Calculated properties

Y4AgZn (P4/mmm) by r2SCAN meta-GGA -> elastic constant (C11) 99.2 GPa, elastic constant (C12) 28.6 GPa, elastic constant (C13) 38.0 GPa, elastic constant (C33) 82.4 GPa, elastic constant (C44) 40.5 GPa, elastic constant (C66) 30.2 GPa
C22H12S (P21) by r2SCAN+rVV10 -> computed band gap 2.01 eV
ScNaTe$_2$ (R$\bar{3}$m, no. 166) by PBEsol, with the gap widened to HSE06's -> electronic permittivity with the gap widened to HSE06's 7.9, static permittivity with the gap widened to HSE06's 19.0
TiAg$_3$F$_7$ (R3m, no. 160) by DFT (PBEsol) -> median energy of the optical transitions 6.614 eV
KInI3 (R3) by HSE06 hybrid DFT -> formation energy -1.06 eV per atom
NpPa$_3$Cs$_2$O$_{12}$ (R$\bar{3}$m, no. 166) by HSE06 hybrid DFT -> computed band gap 2.72 eV
P6$_3$/mmc Al$_5$C$_3$N (0001)/I4$_1$/amd zirconium silicate (100) stack by r2SCAN+rVV10 -> work of separation 1.02 J/m², shortest distance across 1.88 Å, interface dipole 0.280 eV
beta-VTeO4 (P21/c) by HSE06 hybrid DFT -> computed band gap 3.49 eV
R$\bar{3}$m LiPb (10$\bar{1}$1)/P2/c gadolinium tantalate (11$\bar{1}$) stack by r2SCAN+rVV10 -> shortest distance across 1.81 Å, interface dipole -0.481 eV
CrMo$_2$B$_2$ (P4/mbm, no. 127) by r2SCAN meta-GGA -> density 8.34 g/cm³, energy above competing phases -8 meV/atom, cohesive energy 5.85 eV/atom, states at Fermi level 0.50 per eV per atom
PbSn2Te3 (P-3m1) by r2SCAN meta-GGA -> elastic constant C33 67.14 GPa, elastic constant C44 45.26 GPa, Poisson's ratio (Hill average) 0.225, longitudinal speed of sound in a polycrystal 3.456 km/s, transverse speed of sound in a polycrystal 2.059 km/s, elastic Debye temperature 211.1 K
InZn$_6$Sr$_{12}$ (Im$\bar{3}$, no. 204) by r2SCAN meta-GGA (remark: metallic, and in good metals electrons carry most of the heat) -> bulk over shear modulus 1.96, longitudinal sound speed 2.94 km/s, transverse sound speed 1.62 km/s, mean sound speed 1.80 km/s, Debye temperature 161 K, minimum lattice thermal conductivity 0.31 W/(m K)